{"formula": "BiCd₂HfO₆ (bismuth cadmium hafnium oxide)", "sg": "R3, rhombohedral", "xc": "r2SCAN", "resistivity times mean free path along worst axis [×10⁻¹⁶ Ω m²]": 99.7, "spin polarisation of current [%]": -31}
{"formula": "Zr₈N₅ (zirconium nitride)", "sg": "C2/m, monoclinic", "case": "(221) slab", "xc": "r2SCAN", "surface energy [J/m2]": 1.87}
{"formula": "intermetallic HfGa₃", "sg": "Pm3̄m, cubic", "xc": "r2SCAN", "states at the Fermi level [per eV per atom]": 0.33}
{"formula": "LiAg₂Cl₆ (lithium silver chloride)", "sg": "P2₁/c, monoclinic", "xc": "r²SCAN+rVV10", "resistivity times mean free path along worst axis [×10⁻¹⁶ Ω m²]": 175}
{"formula": "ZnSc₂O₄ spinel", "xc": "r2SCAN", "mean linear thermal expansion at 300 K [ppm/K]": 7.1, "mean linear thermal expansion from 300 to 1000 K [ppm/K]": 8.6, "fully quasi harmonic thermal expansion at 300 K [ppm/K]": 7.3, "mean Gruneisen parameter at 300 K": 1.27, "thermal pressure at 300 K [MPa/K]": 3.4, "zero point swelling [% of volume]": 0.75}
{"formula": "ZnCN₃H₆I₃", "sg": "P1, triclinic", "xc": "r²SCAN+rVV10", "elastic constant (C11) [GPa]": 26.5, "elastic constant (C12) [GPa]": 7.9, "elastic constant (C13) [GPa]": 8.1, "elastic constant (C22) [GPa]": 19.5, "elastic constant (C23) [GPa]": 13.3, "elastic constant (C33) [GPa]": 17.8}
{"formula": "InPO₄", "sg": "F4̄3m, cubic", "xc": "HSE06+BSE", "binding energy of the lowest direct exciton [eV]": 1.680, "refractive index at 589 nm with excitons": 1.527, "measured": "InPO4 (orthorhombic, Cmcm): refractive index = 1.608 (least principal value)"}
{"formula": "Rb3InPu3S8", "sg": "R-3m", "xc": "r²SCAN+rVV10", "mean Bader charge (Rb) [e]": 0.82, "mean Bader charge (In) [e]": 1.44, "mean Bader charge (Pu) [e]": 1.90, "mean Bader charge (S) [e]": -1.20}
{"formula": "intermetallic YSc₃Mg₂", "sg": "P4/mmm, tetragonal", "xc": "r2SCAN", "energy of formation [eV/atom]": 0.00}
{"formula": "CuGa₂AsSe₂", "sg": "I4̄m2, tetragonal", "xc": "r2SCAN", "elastic constant (C11) [GPa]": 128, "elastic constant (C12) [GPa]": 28.8, "elastic constant (C13) [GPa]": 54.3, "elastic constant (C33) [GPa]": 101, "elastic constant (C44) [GPa]": 46.9, "elastic constant (C66) [GPa]": 23.8}
{"formula": "NaCa₂BiO₅ (sodium calcium bismuth oxide)", "sg": "Immm, orthorhombic", "xc": "PBEsol", "energy of formation [eV/atom]": -1.91}
{"formula": "Zr4PtAl", "sg": "I422", "xc": "r2SCAN", "bulk modulus [GPa]": 125}